Simulation summary

We ran PBEsol+DMFT on γ-AlTi (#123) and found that its Sommerfeld parameter γ is 5.856 mJ/(mol K²). We ran PBEsol+DMFT on Co3Ir2Rh (#25) and found that its Sommerfeld parameter γ is 41.604 mJ/(mol K²). When Co2DySi2 (#139) is calculated with PBEsol+DMFT, the Sommerfeld parameter γ is 8.070 mJ/(mol K²). When CrN2Nb2Ru (#99) is calculated with PBEsol+DMFT, the Sommerfeld parameter γ is 20.100 mJ/(mol K²). We ran PBEsol+DMFT on Al4CoCuNiPt (#107) and found that its Sommerfeld parameter γ is 19.112 mJ/(mol K²). We ran PBEsol+DMFT on BaFe2Si2(101) surface (#139) (film thickness 3.8 Å) and found that its Sommerfeld parameter γ is 94.80 mJ/(mol K²). We ran PBEsol+DMFT on Ni4Au5 (I4/mmm) and found that its Sommerfeld parameter γ is 55.836 mJ/(mol K²). When a (001) surface slab of As2HfNi (film thickness ~13 Å, plane indexed on the ordered lattice, P replacing the outermost As atoms) is calculated with PBEsol+DMFT, the Sommerfeld parameter γ is 3.984 mJ/(mol K²). When Ta2CuRuNi2Ga2 (C222) is calculated with PBEsol+DMFT, the Sommerfeld parameter γ is 9.496 mJ/(mol K²). We ran PBEsol+DMFT on Mo2P (#140) and found that its Sommerfeld parameter γ is 5.784 mJ/(mol K²). When Ti2V2CN3 (Cmmm) is calculated with PBEsol+DMFT, the Sommerfeld parameter γ is 15.520 mJ/(mol K²). We ran PBEsol+DMFT on C3Nb4Ti (#194) (P = 16 GPa) and found that its Sommerfeld parameter γ is 17.096 mJ/(mol K²).